Computed values

La5Co2B6 (space group R-3m) | r²SCAN | principal EFG component V<sub>zz</sub> at the Co site: -1.71 ×10²¹ V/m² | η<sub>Q</sub>(Co): 0.00 | Co NQCC (absolute value): 17.3 MHz | Co NQR frequency ν<sub>NQR</sub> (highest line): 3.72 MHz | principal EFG component V<sub>zz</sub> at the B site: 0.52 ×10²¹ V/m² | η<sub>Q</sub>(B): 0.04
KF·2H<sub>2</sub>O (space group Pmc2<sub>1</sub>) | HSE | theoretical bandgap: 7.27 eV